First-principles data

| formula | symmetry | functional | result |
|---|---|---|---|
| Rb2Ag2SiTe4 | Ibam | r²SCAN+rVV10 | unit cell volume (Z = 4) 1174 Å³ |
| SbRhF6 | R-3 | MS-PBEl | unit cell volume (hexagonal axes, 24 atoms) 394.7 Å³ |
| FeCr2S4 | Fd-3m | PET-OMat-S (machine-learned potential) | unit cell volume 992.7 Å³; number of atoms in the cell 56 |
| Mg3Zn3S5Se | P1 | MACE-MPA-0 (machine-learned potential) | unit cell volume (Z = 1) 266.9 Å³; volume per atom 22.24 Å³ |